First-principles data

AgGaTeSe [I212121], (110) surface, ending in Se over AgGa, from the bulk band edges by r2SCAN+rVV10 -> surface electron affinity χ 4.69 eV
orthorhombic LaAuO3 [Pbcm] by r2SCAN meta-GGA -> oxygen 2p occupation number per atom 4.8, DOS-weighted average of E − E_VBM over occupied O 2p states -2.45 eV
rhombohedral Ba3CoScO6 [R-3c] by r2SCAN+U -> per-axis rms displacement of Ba atoms from equilibrium at 0 K 0.035 Å, per-axis rms displacement of Co atoms from equilibrium at 0 K 0.035 Å, per-axis rms displacement of Sc atoms from equilibrium at 0 K 0.039 Å, per-axis rms displacement of O atoms from equilibrium at 0 K 0.057 Å
rhombohedral BSiAsN4 [R3] by r2SCAN meta-GGA -> enthalpy of formation -0.52 eV/atom